First-principles data

Formula; Symmetry; Functional; Total spin moment [μB per formula unit]
Li5Pb6; Immm; PBE; 0.00